First-principles data

[r2SCAN] V2Ni3 intermetallic in Cmcm, No. 63: bulk modulus B = 216 GPa